r2SCAN+rVV10 run on film of Pt (111) on InSbS3 (001) (remark: this method failed a lab check: work of separation) finished: ideal work of separation = 1.46 J/m^2
r2SCAN+rVV10 run on film of Na2O (110) on SrS (100) finished: ideal work of separation = 0.571 J/m^2, shortest distance across the interface = 2.44 Å, interface dipole = -0.966 eV
r2SCAN+rVV10 run on film of Cr5B3 (101) on AlGaAs2 (001) [zincblende (100)], coincidence cell 4 (remark: this method failed a lab check: work of separation) finished: ideal work of separation = 2.93 J/m^2
r2SCAN+rVV10 run on P63/mmc Ti(0001) on P63/mmc Zr3Al3C5(0001) finished: ideal work of separation = 3.38 J/m^2, shortest distance across the interface = 2.06 Å, contact potential difference Φ(Ti) − Φ(Zr3Al3C5) = 0.273 eV
r2SCAN+rVV10 run on film of InGaO3 (0001) on Nb2O5 (100) finished: ideal work of separation = 1.28 J/m^2, shortest distance across the interface = 1.87 Å, interface dipole = 0.79 eV
r2SCAN+rVV10 run on Sc (0001) on a CaMoO4 (112) (scheelite structure) substrate (remark: the interface didn't stay intact; this method failed its lab check) finished: ideal work of separation = 3.70 J/m^2, work of adhesion Wad (at most 2γ_metal) = 3.00 J/m^2, equilibrium wetting angle θeq = 0 deg
r2SCAN+rVV10 run on film of ZrGe (001) on BaTe2 (101) (remark: this method failed a lab check: work of separation) finished: ideal work of separation = 1.43 J/m^2
r2SCAN+rVV10 run on film of hexagonal MoTe2 (0001) on OsP2 (010) finished: ideal work of separation = 0.53 J/m^2, shortest distance across the interface = 3.05 Å, interface dipole = -0.65 eV
r2SCAN+rVV10 run on P63mc AlN(10-10) on R-3c AlF3(01-12) finished: ideal work of separation = 1.31 J/m^2, shortest distance across the interface = 1.74 Å, interface dipole = -2.42 eV
r2SCAN+rVV10 run on CuAu (101) on a Si-terminated RuSi (111) (caesium chloride structure) substrate finished: ideal work of separation = 2.49 J/m^2, work of adhesion Wad (at most 2γ_metal) = 2.49 J/m^2, equilibrium wetting angle θeq = 40 deg, equilibrium interfacial distance d0 = 1.83 Å
r2SCAN+rVV10 run on Pnnm FeP2(010) on Fm-3m Rb2PbCl6(111) finished: ideal work of separation = 0.250 J/m^2, shortest distance across the interface = 3.37 Å, interface dipole = -0.109 eV
r2SCAN+rVV10 run on film of MgCu2 (110) on MgB7 (010) (remark: this method failed a lab check: work of separation) finished: ideal work of separation = 2.58 J/m^2
r2SCAN+rVV10 run on film of ZnWO4 (110) on cubic C (100) finished: ideal work of separation = 1.13 J/m^2, shortest distance across the interface = 1.42 Å, interface dipole = 0.16 eV
r2SCAN+rVV10 run on film of TiO (20-1) on MgSiAs2 (001) (remark: this method failed a lab check: work of separation) finished: ideal work of separation = 1.84 J/m^2
r2SCAN+rVV10 run on film of Zr3GeO8 (101) on HoNiSb (110) finished: ideal work of separation = 1.68 J/m^2, shortest distance across the interface = 2.10 Å
r2SCAN+rVV10 run on film of CaO (100) on La2O2Te (101) finished: ideal work of separation = 0.763 J/m^2, shortest distance across the interface = 2.43 Å, interface dipole = 0.110 eV